r²SCAN+rVV10 with HSE06 band edges run on ScAl3C3(0001) [P6_3/mmc]/CuAlO2(11-20) [R-3m] heterostructure finished: ΔEv (film relative to the substrate) = 2.94 eV, ΔEc (film relative to the substrate) = 0.178 eV
r²SCAN+rVV10 with HSE06 band edges run on CdS(11-20) [P6_3mc]/Li2AgSb(110) [F-43m] heterostructure finished: ΔEv (film relative to the substrate) = -1.88 eV, ΔEc (film relative to the substrate) = -0.35 eV